First-principles data

We ran r²SCAN on Sr4As2O [I4/mmm] and found that its density is 4.46 g cm⁻³, its energy relative to the most stable decomposition products is -41 meV per atom and its cohesive energy (E_coh) is 4.10 eV atom⁻¹.
We ran r2SCAN+rVV10 on KTlSn2S6 [P1] and found that its density is 4.05 g cm⁻³, its energy relative to the most stable decomposition products is 64 meV per atom and its cohesive energy (E_coh) is 3.46 eV atom⁻¹.
We ran r2SCAN+D4 on Lu2Se2ClF [Cmcm] and found that its density is 6.48 g cm⁻³ and its energy relative to the most stable decomposition products is 19 meV per atom.
We ran r²SCAN on NaNbN2 [P2/c] and found that its density is 4.92 g cm⁻³ and its cohesive energy (E_coh) is 5.27 eV atom⁻¹.
When AlB2N3 [Cmc21] is calculated with GGA-PBEsol, the density is 3.492 g cm⁻³, the mean NN distance is 1.629 Å, the lattice parameter a is 8.276 Å, the unit cell dimension b is 4.752 Å, the unit cell dimension c is 4.383 Å and the avg. distance from Al to its 4 NNs is 1.881 Å.
When Cu2WSe4 (copper tungsten selenide) [I-42m] is calculated with r2SCAN+rVV10, the density is 6.33 g cm⁻³ and the cohesive energy (E_coh) is 4.29 eV atom⁻¹.
When Ge5Sb2Te5 [Cm] is calculated with optB86b-vdW, the density is 6.14 g cm⁻³.
When ScHfW2B6 [Amm2] is calculated with r²SCAN, the density is 10.93 g cm⁻³, the cohesive energy (E_coh) is 7.10 eV atom⁻¹ and the electronic DOS g(EF) is 0.18 per eV per atom.
We ran r2SCAN+rVV10 on hexagonal boron nitride and found that its density is 2.33 g cm⁻³, its energy relative to the most stable decomposition products is -1250 meV per atom and its cohesive energy (E_coh) is 6.96 eV atom⁻¹. When it is measured, the density is 2.25 g/cm³ (graphite-like, crystal specific gravity) and the cohesive energy is 6.6 eV per atom (hexagonal).
We ran r²SCAN on GdZnIn [P63/mmc] and found that its density is 8.15 g cm⁻³, its energy relative to the most stable decomposition products is 30 meV per atom, its cohesive energy (E_coh) is 3.16 eV atom⁻¹ and its electronic DOS g(EF) is 0.43 per eV per atom.
When BeZnH4 [C2221] is calculated with r2SCAN+rVV10, the density is 2.39 g cm⁻³, the energy relative to the most stable decomposition products is 50 meV per atom and the cohesive energy (E_coh) is 2.49 eV atom⁻¹.
We ran r²SCAN on PbVWO6 [P4mm] and found that its density is 7.16 g cm⁻³, its energy relative to the most stable decomposition products is 67 meV per atom, its cohesive energy (E_coh) is 5.81 eV atom⁻¹ and its electronic DOS g(EF) is 0.19 per eV per atom.